DFT results

Task: estimate the BEEF-vdW, on RPBE's structures result for a (110)-oriented CaYAl4 surface [F-43m] (slab: large).
Answer: energy of adsorption Ead of chlorine at the BEEF-vdW level -2.51 eV